Computed values

compound, symmetry, theory, remark, result
AgCuGa2Se4, I-4, MACE-MPA-0+D3(BJ) (machine-learned potential), -, unit-cell volume (16 atoms) 371.1 Å³
Sc3As2S, C2/m, HSE06, -, unit-cell volume (Z = 2) 233.3 Å³
SnZn4GeSi2N8, P1, PBE, -, unit-cell volume 186.3 Å³; number of formula units Z 1
AuMgBa2, R3m, PBEsol, -, unit-cell volume (hexagonal axes) 483.1 Å³; number of atoms in the cell 12
Al2AgBa, R-3m, HISS, -, unit-cell volume (hexagonal axes) 328.1 Å³; number of formula units Z 3
BiAlZn2O6, R3, PBEsol, -, "unit-cell volume (hexagonal axes, Z = 3) 325.2 Å³"
Zn2Cu3La2, Cmcm, r²SCAN, -, unit-cell volume (Z = 4) 554.7 Å³; volume per atom 19.81 Å³
TlOBr, Pmmn, r²SCAN+rVV10, -, unit-cell volume 137.2 Å³; number of formula units Z 2; volume per atom 22.87 Å³
NbTa3C2N2, Pmm2, r²SCAN, -, unit-cell volume 89.06 Å³; number of atoms in the cell 8
CoMnSc, Imma, PBEsol, not the ground state, unit-cell volume 158.3 Å³; number of formula units Z 4
CaK4F6, R-3c, r²SCAN, -, "unit-cell volume (hexagonal axes, 66 atoms) 1179 Å³; volume per atom 17.86 Å³"
cubic BiFeO3, -, r²SCAN, not the ground state, unit-cell volume (Z = 1) 59.07 Å³
Hf4BN3, Pm-3m, AM05, -, unit-cell volume 94.23 Å³; number of atoms in the cell 8
AuRb3CsICl2, Pm, TM, -, unit-cell volume 331.8 Å³; number of atoms in the cell 8
In2AlPTe3, Cm, LDA, -, unit-cell volume 414.5 Å³; number of formula units Z 2
NbHf2TiO8, C222, r²SCAN, -, unit-cell volume 319.5 Å³; number of atoms in the cell 24
Cu2AgSb, F-43m, LDA, -, unit-cell volume (Z = 4) 250.9 Å³
GaAg4Y2Si3, Amm2, MACE-MPA-0 (machine-learned potential), -, unit-cell volume 381.2 Å³; number of formula units Z 2
V3TeSe, Cmcm, r²SCAN+D3(BJ), -, unit-cell volume 357.3 Å³; number of formula units Z 4
C4H8N3O4P, P1, MACE-MPA-0+D3(BJ) (machine-learned potential), -, unit-cell volume (20 atoms) 199.4 Å³
Al4Ga3Sb7, I-4m2, PBEsol, -, unit-cell volume (28 atoms) 809.5 Å³; volume per atom 28.91 Å³
NbTaAsP, Imm2, PBEsol, -, unit-cell volume 130.5 Å³; number of atoms in the cell 8; volume per atom 16.31 Å³
Cu3Ni2Sc4, P-3m1, r²SCAN, -, unit-cell volume 142.2 Å³; number of formula units Z 1; volume per atom 15.80 Å³
SnZrPb2O6, Amm2, PBEsol, -, unit-cell volume (Z = 2) 280.5 Å³; volume per atom 14.03 Å³
Ir7Ti, Fm-3m, LDA, -, unit-cell volume 442.9 Å³; number of atoms in the cell 32
InAl2Zr6N3, Cmcm, PET-OMat-S (machine-learned potential), -, unit-cell volume (Z = 4) 814.0 Å³
Rh3S4, C2/m, r²SCAN, -, unit-cell volume 227.8 Å³; number of formula units Z 2
AlIn2Sb3, P3m1, LDA, -, unit-cell volume (6 atoms) 189.3 Å³
Zn4B6O12S, I-43m, r²SCAN, -, unit-cell volume (Z = 2) 443.0 Å³; volume per atom 9.630 Å³
In2ZnY, C2/m, MACE-MPA-0 (machine-learned potential), -, unit-cell volume 184.6 Å³; number of formula units Z 2
Al7Cu6Co, P2/m, PET-OMat-S (machine-learned potential), -, unit-cell volume 181.3 Å³; number of atoms in the cell 14
Sn2Nb3Hf3, R-3, PBEsol, -, unit-cell volume (hexagonal axes) 938.4 Å³; number of atoms in the cell 48